{"compound": "AgCuSb2Te2S2", "space_group": "Cmc21", "method": "vdW-DF3-opt2", "volume of the conventional unit cell (32 atoms) [Å³]": 788.8}